DFT results

Co$_{3}$Ta in R$\bar{3}$m, No. 166 by DFT-PBEsol -> unit-cell volume (hexagonal axes) 415.0 Å³, number of atoms in the cell 36, volume per atom 11.53 Å³